- TiFe4Sn in F-43m, (100) surface, ending in 2 Fe over Ti: r²SCAN work function 4.15 eV